DFT results

1. WPd5Au4 (space group P4/mmm): r²SCAN W-site V_zz 6.46 ×10²¹ V/m², asymmetry parameter η of the W EFG tensor 0.00
2. V11W2 (space group R-3m): r²SCAN W-site V_zz -4.01 ×10²¹ V/m², asymmetry parameter η of the W EFG tensor 0.01